Task: estimate the r²SCAN result for In7ScO12 [R-3, rhombohedral].
Answer: cell volume (hexagonal axes, 120 atoms) 1514 Å³

Task: estimate the GGA-PBEsol result for Ba(IO3)2·H2O [C2/c, monoclinic].
Answer: volume of the unit cell 698.9 Å³ and number of atoms in the cell 48

Task: estimate the PET-OMAD-S (machine-learned potential) result for rubidium iodide [P63/mmc, hexagonal].
Answer: unit-cell volume (Z = 2) 193.7 Å³

Task: estimate the MACE-MPA-0 (machine-learned potential) result for ZnCu3Mg2 [R-3m, rhombohedral].
Answer: volume of the conventional unit cell (hexagonal axes, Z = 3) 269.8 Å³ and volume per atom 14.99 Å³